Calculated properties

Q: What does HSE06 give for Mg at the Ta position (Mg_Ta) in non-crystalline Ta–O (28.6 at.% Ta and 71.4 at.% O) (remark: this method missed its lab check; a learned potential made the glass)?
A: The site-to-site standard deviation of the vertical transition level (-2 → -3) relative to the valence band maximum is 0.18 eV and the site-to-site standard deviation of the vertical transition level (-3 → -2) relative to the valence band maximum is 0.13 eV.

Task: estimate the HSE06 result for Ti in an interstitial position (Ti_i) in non-crystalline Ga–O (40 at.% Ga and 60 at.% O) (remark: this method missed its lab check; a learned potential made the glass).
Answer: site-to-site standard deviation of the vertical transition level (+2 → +3) relative to the valence band maximum 0.73 eV and site-to-site standard deviation of the vertical transition level (+1 → +2) relative to the valence band maximum 0.37 eV

Q: What does HSE06 give for Bi on Nb's site in amorphous Nb2O5 (remark: this method missed its lab check; a learned potential made the glass)?
A: The site-to-site standard deviation of the vertical transition level (+1 → 0) relative to the valence band maximum is 0.73 eV, the site-to-site standard deviation of the vertical transition level (-1 → 0) relative to the valence band maximum is 0.53 eV, the site-to-site standard deviation of the vertical transition level (-1 → -2) relative to the valence band maximum is 0.54 eV and the site-to-site standard deviation of the vertical transition level (-2 → -1) relative to the valence band maximum is 0.21 eV.

Task: estimate the HSE06 result for B in an interstitial position (B_i) in non-crystalline silicon-nitrogen (42.9 at.% Si and 57.1 at.% N) (remark: this method missed its lab check in oxides; a learned potential made the glass; often inside a band).
Answer: site-to-site standard deviation of the vertical transition level (+2 → +3) relative to the valence band maximum 0.41 eV

Task: estimate the HSE06 result for Ni in an interstitial position (Ni_i) in non-crystalline Hf–Si–O (16.7 at.% Hf, 16.7 at.% Si and 66.7 at.% O) (remark: this method missed its lab check; a learned potential made the glass).
Answer: site-to-site standard deviation of the vertical transition level (+2 → +1) relative to the valence band maximum 0.44 eV, site-to-site standard deviation of the vertical transition level (+1 → +2) relative to the valence band maximum 0.43 eV and site-to-site standard deviation of the vertical transition level (0 → +1) relative to the valence band maximum 0.54 eV

Q: What does HSE06 give for Se at the O position (Se_O) in non-crystalline Si–O (33.3 at.% Si and 66.7 at.% O) (remark: this method missed its lab check; a learned potential made the glass; HSE06 spreads holes too much in silica)?
A: The site-to-site standard deviation of the vertical transition level (+2 → +1) relative to the valence band maximum is 0.42 eV, the site-to-site standard deviation of the vertical transition level (+1 → 0) relative to the valence band maximum is 0.57 eV, the site-to-site standard deviation of the vertical transition level (0 → +1) relative to the valence band maximum is 0.14 eV and the site-to-site standard deviation of the vertical transition level (-1 → 0) relative to the valence band maximum is 0.25 eV.